Simulation summary

HISS predicts that the (11-20) surface of Sc2TeS (P63/mmc) (5.7 Å film) (remark: doubtful: it includes the strain energy of another functional's geometry) has a surface energy of 0.84 J/m2.
r²SCAN gives Ca₃Pt₄Ga₂ (#12) an elastic constant (C46) of 8.2 GPa.
PET-OMAD-S (machine-learned potential) gives Ag₂InGaTe₄ (#121) an elastic constant C44 of 24.19 GPa, a Poisson's ratio (Hill average) of 0.327, a longitudinal speed of sound in a polycrystal of 3.398 km/s, a transverse speed of sound in a polycrystal of 1.724 km/s and an elastic Debye temperature of 182.0 K.
r²SCAN predicts that FePd₂Au (#160) has a sizes of spin moments (with spin-orbit coupling, Fe) of 3.33 μB, a sizes of spin moments (with spin-orbit coupling, Pd) of 0.29 μB and a net spin moment (with spin-orbit coupling) of 3.80 μB per formula unit.